- AlAgSeTe (Cc): DFT-r2SCAN cell volume V 441.0 Å³, number of atoms in the cell 16, volume per atom 27.56 Å³
- Ge2Ga2Te5 (P-3m1): vdW-DF-C09 unit cell volume 241.3 Å³, number of atoms in the cell 9
- Cu3TeS4 (P-43m): DFT-PBE conventional cell volume (Z = 1) 163.0 Å³
- O3-LiCoO2: BEEF-vdW volume of the unit cell (hexagonal axes) 99.72 Å³, number of formula units Z 3
- RaLaCuO$_5$B (P4bm): r2SCAN+U unit cell volume 241.2 Å³, number of formula units Z 2
- Ta3Ga2N (P4132): r2SCAN+rVV10 unit cell volume (Z = 4) 337.4 Å³
- SnEuO$_2$Cl$_2$ (P4mm): MACE-MPA-0 (machine-learned potential) unit cell volume 108.7 Å³, number of formula units Z 1
- sodium zinc germanide Na$_2$ZnGe (Cmcm): DFT-r2SCAN cell volume 365.1 Å³, number of formula units Z 4
- TiSi2-type TiGe$_2$: DFT-PBE unit-cell volume (24 atoms) 387.8 Å³
- scandium chromium molybdenum nitride Sc$_2$CrMoN$_5$ (P3m1): DFT-r2SCAN cell volume 727.9 Å³, number of formula units Z 8, volume per atom 10.11 Å³
- TaNbC2 (R-3m): DFT-PBEsol volume of the conventional unit cell (hexagonal axes, 12 atoms) 131.8 Å³
- MnPt$_5$ intermetallic (Cmmm): PET-OMat-S (machine-learned potential) conventional cell volume (Z = 2) 183.9 Å³
- calcium nitride Ca$_2$N (R$\bar{3}$m): DFT-r2SCAN cell volume (hexagonal axes) 215.5 Å³, number of atoms in the cell 9
- Li$_2$TeI$_6$ (R$\bar{3}$): r2SCAN+D3(BJ) unit cell volume (hexagonal axes) 944.2 Å³, number of atoms in the cell 27, volume per atom 34.97 Å³
- Y$_3$Cu intermetallic (P4/mmm): PET-OMat-S (machine-learned potential) cell volume V (Z = 1) 107.1 Å³
- HfTiAl$_2$ intermetallic (P4/mmm): DFT (LDA) cell volume V 66.47 Å³, number of formula units Z 1
- Ba$_3$SbI$_3$ (Pm$\bar{3}$m): r2SCAN+rVV10 unit cell volume (7 atoms) 339.8 Å³
- potassium silver calcium bromide K$_2$Ag$_2$Ca$_3$Br$_{10}$ (C2/m): r2SCAN+rVV10 cell volume 1034 Å³, number of atoms in the cell 34
- Zn$_4$MgS$_3$Te$_2$ (R3m): DFT-PBEsol conventional cell volume (hexagonal axes) 698.5 Å³, number of formula units Z 3
- HfGe4SiN8 (R3m): PET-OMAD-S (machine-learned potential) cell volume V (hexagonal axes) 432.0 Å³, number of atoms in the cell 42
- sodium ruthenium iridium oxide Na$_4$RuIrO$_6$ (C2): DFT-PBEsol volume of the conventional unit cell (Z = 2) 268.8 Å³
- GdOF (R-3m): DFT-r2SCAN cell volume V (hexagonal axes) 248.8 Å³, number of atoms in the cell 18
- indium gallium arsenide InGa$_2$As$_3$ (Cmc2$_1$): DFT-PBE unit-cell volume (24 atoms) 615.3 Å³, volume per atom 25.64 Å³
- Cu3Au-type PtCu$_3$: OFR2 conventional cell volume 49.48 Å³, number of atoms in the cell 4